orthorhombic strontium copper scandium sulfide SrCuScS3 in No. 63 (calculated at 600 K) was studied in r2SCAN, where its lattice thermal conductivity (a) equals 2.0 W/(m K), its lattice thermal conductivity (b) equals 1.1 W/(m K) and its lattice thermal conductivity (c) equals 1.2 W/(m K).
Within r2SCAN, SrGa2Si2O8 feldspar is found to have a rms displacement at 298 K (Si, a) of 0.081 Å, a rms displacement at 298 K (Si, b) of 0.087 Å, a rms displacement at 298 K (Si, c) of 0.081 Å, a rms displacement at 298 K (O, a) of 0.114 Å, a rms displacement at 298 K (O, b) of 0.118 Å and a rms displacement at 298 K (O, c) of 0.109 Å.
Within r2SCAN, orthorhombic Ni5RhGa2 intermetallic in No. 55 is found to have a site moments (Rh) of 0.30 μB.
rhombohedral Zr2Co17 intermetallic in No. 166 was studied in PBEsol+DMFT at 600 K with a fixed double counting, where its magnetic ions' share of the states at the poorer edge of the gap by DMFT, taken as 0 if there is no gap or a wide band sets it equals 0.00 % and its mean lasting moment of the Co atoms by DMFT equals 0.63 μB.